Within r2SCAN meta-GGA, Au and Ga on each other's sites in Y3Au7Ga4 (space group C2/m) (charge: 0) is found to have an energy to exchange two nearby atoms of 0.08 eV.
Within r2SCAN meta-GGA, orthorhombic LiYSiO₄ (space group Pnma, #62) is found to have a hole mass (along b) of 1.6 m_e and a hole mass (along c) of 12 m_e.
Ti₈C₅(011̄2) (R3̄m) deposited on strontium sulfide (100) (Fm3̄m) was studied in r2SCAN+rVV10, where its shortest distance across equals 2.52 Å and its interface dipole equals 1.59 eV.
Sr substituting for La in La2Au2Ga (space group P4/mbm) (1 in 12) was studied in r2SCAN meta-GGA, where its lattice constant a equals 8.034 Å, its lattice constant c equals 4.010 Å, its mean distance from the doped site to its 10 nearest neighbours equals 3.345 Å and its change in volume per atom equals 0.229 %.